{"formula": "MgCrSe2", "sg": "#123", "case": "temperature: 600 K", "xc": "r²SCAN", "median free path ℓ of the phonons that carry heat [nm]": 12, "median heat-carrier speed [km/s]": 2.5, "median lifetime of the phonons responsible for heat conduction [ps]": 5.0}
{"formula": "Ba5Ir2O9", "sg": "#150", "case": "temperature: 600 K", "xc": "r²SCAN", "median free path ℓ of the phonons that carry heat [nm]": 10, "median heat-carrier speed [km/s]": 2.0, "median lifetime of the phonons responsible for heat conduction [ps]": 5.4}
{"formula": "Ho3Cu3Sb4", "sg": "I-43d", "case": "at 300 K", "xc": "r²SCAN", "median free path ℓ of the phonons that carry heat [nm]": 37, "median heat-carrier speed [km/s]": 2.2, "median lifetime of the phonons responsible for heat conduction [ps]": 16}
{"formula": "ZnInCrS4", "sg": "#74", "case": "temperature: 600 K", "xc": "r²SCAN", "median free path ℓ of the phonons that carry heat [nm]": 74, "median heat-carrier speed [km/s]": 2.8, "median lifetime of the phonons responsible for heat conduction [ps]": 19}
{"formula": "BiPdSbO6", "sg": "#149", "case": "temperature: 300 K", "xc": "r²SCAN", "median free path ℓ of the phonons that carry heat [nm]": 27, "median heat-carrier speed [km/s]": 2.3, "median lifetime of the phonons responsible for heat conduction [ps]": 13}
{"formula": "CdIn4As4S", "sg": "R3m", "case": "at 600 K", "xc": "r2SCAN+rVV10", "median free path ℓ of the phonons that carry heat [nm]": 92, "median heat-carrier speed [km/s]": 2.0, "median lifetime of the phonons responsible for heat conduction [ps]": 41}
{"formula": "TiAl2", "sg": "Cmmm", "case": "at 300 K", "xc": "r²SCAN", "median free path ℓ of the phonons that carry heat [nm]": 28, "median heat-carrier speed [km/s]": 3.6, "median lifetime of the phonons responsible for heat conduction [ps]": 9.3}
{"formula": "MgNiGeO4", "sg": "#74", "case": "temperature: 300 K", "xc": "r2SCAN+U", "median free path ℓ of the phonons that carry heat [nm]": 140, "median heat-carrier speed [km/s]": 4.3, "median lifetime of the phonons responsible for heat conduction [ps]": 36}
{"formula": "SrSnSiO5", "sg": "#15", "case": "temperature: 300 K", "xc": "r²SCAN", "median free path ℓ of the phonons that carry heat [nm]": 7.0, "median heat-carrier speed [km/s]": 2.8, "median lifetime of the phonons responsible for heat conduction [ps]": 2.6}
{"formula": "Ta4AlC3", "sg": "P63/mmc", "case": "at 300 K", "xc": "r²SCAN", "median free path ℓ of the phonons that carry heat [nm]": 110, "median heat-carrier speed [km/s]": 1.9, "median lifetime of the phonons responsible for heat conduction [ps]": 48}
{"formula": "In2S3", "sg": "R-3", "case": "at 300 K", "xc": "r²SCAN", "median free path ℓ of the phonons that carry heat [nm]": 49, "median heat-carrier speed [km/s]": 2.5, "median lifetime of the phonons responsible for heat conduction [ps]": 16}
{"formula": "CuCoGaF6", "sg": "#163", "case": "temperature: 300 K", "xc": "r2SCAN+U", "median free path ℓ of the phonons that carry heat [nm]": 3.5, "median heat-carrier speed [km/s]": 1.9, "median lifetime of the phonons responsible for heat conduction [ps]": 1.5}
{"formula": "ZnTe", "sg": "F-43m", "case": "at 300 K", "xc": "r2SCAN+rVV10", "median free path ℓ of the phonons that carry heat [nm]": 470, "median heat-carrier speed [km/s]": 2.1, "median lifetime of the phonons responsible for heat conduction [ps]": 250}
{"formula": "NaInO2", "sg": "#166", "case": "temperature: 300 K", "xc": "r²SCAN", "median free path ℓ of the phonons that carry heat [nm]": 30, "median heat-carrier speed [km/s]": 3.3, "median lifetime of the phonons responsible for heat conduction [ps]": 8.0}
{"formula": "BaCa3Se4", "sg": "#194", "case": "temperature: 300 K", "xc": "r2SCAN+rVV10", "median free path ℓ of the phonons that carry heat [nm]": 19, "median heat-carrier speed [km/s]": 1.9, "median lifetime of the phonons responsible for heat conduction [ps]": 12}
{"formula": "Sr2MnS3", "sg": "#62", "case": "temperature: 300 K", "xc": "r²SCAN", "median free path ℓ of the phonons that carry heat [nm]": 21, "median heat-carrier speed [km/s]": 2.5, "median lifetime of the phonons responsible for heat conduction [ps]": 7.1}
{"formula": "MgNiF5", "sg": "#14", "case": "temperature: 300 K", "xc": "r2SCAN+U", "median free path ℓ of the phonons that carry heat [nm]": 22, "median heat-carrier speed [km/s]": 3.0, "median lifetime of the phonons responsible for heat conduction [ps]": 6.0}
{"formula": "MgB9N", "sg": "#166", "case": "temperature: 600 K", "xc": "r²SCAN", "median free path ℓ of the phonons that carry heat [nm]": 4.6, "median heat-carrier speed [km/s]": 4.5, "median lifetime of the phonons responsible for heat conduction [ps]": 1.2}
{"formula": "CuAl2Si2O7F2", "sg": "#62", "case": "temperature: 600 K", "xc": "r²SCAN", "median free path ℓ of the phonons that carry heat [nm]": 35, "median heat-carrier speed [km/s]": 4.2, "median lifetime of the phonons responsible for heat conduction [ps]": 8.0}
{"formula": "ilmenite-type ZnSnO3", "sg": "R-3", "case": "at 300 K", "xc": "r²SCAN", "median free path ℓ of the phonons that carry heat [nm]": 47, "median heat-carrier speed [km/s]": 3.3, "median lifetime of the phonons responsible for heat conduction [ps]": 12}
{"formula": "MgZnSe2", "sg": "Pmn21", "case": "at 600 K", "xc": "r2SCAN+rVV10", "median free path ℓ of the phonons that carry heat [nm]": 49, "median heat-carrier speed [km/s]": 2.2, "median lifetime of the phonons responsible for heat conduction [ps]": 21}
{"formula": "In2WO6", "sg": "#136", "case": "temperature: 600 K", "xc": "r²SCAN", "median free path ℓ of the phonons that carry heat [nm]": 18, "median heat-carrier speed [km/s]": 3.0, "median lifetime of the phonons responsible for heat conduction [ps]": 4.6}
{"formula": "Na2HPO3", "sg": "P21/c", "case": "at 300 K", "xc": "r²SCAN", "median free path ℓ of the phonons that carry heat [nm]": 11, "median heat-carrier speed [km/s]": 2.6, "median lifetime of the phonons responsible for heat conduction [ps]": 3.4}
{"formula": "Li2B4O7", "sg": "#110", "case": "temperature: 600 K", "xc": "r²SCAN", "median free path ℓ of the phonons that carry heat [nm]": 7.0, "median heat-carrier speed [km/s]": 3.5, "median lifetime of the phonons responsible for heat conduction [ps]": 2.0}